{"compound": "ScP₅", "space_group": "P2₁/m", "method": "optB86b-vdW", "formation energy [eV per atom]": -0.5}
{"compound": "Y3NiGa2Al3", "space_group": "P-62m", "method": "DFT-r2SCAN", "interband ε2 (3 eV)": 16, "interband ε2 (5 eV)": 8.4}
{"compound": "La₆As₂SeS₃", "space_group": "C2/m", "method": "r2SCAN+rVV10", "field gradient Vzz (As) [×10²¹ V/m²]": 0.62, "field gradient's asymmetry (As)": 0.84, "quadrupole coupling size (As) [MHz]": 4.66, "highest NQR line (As) [MHz]": 2.60, "field gradient Vzz (Se) [×10²¹ V/m²]": -1.46, "field gradient's asymmetry (Se)": 0.62}
{"compound": "CdTe(110) (F4̄3m) on top of MgO(100) (Fm3̄m), coincidence cell 2", "method": "r2SCAN+rVV10", "work of separation [J/m²]": 0.233, "shortest distance across [Å]": 3.22, "interface dipole [eV]": 0.250}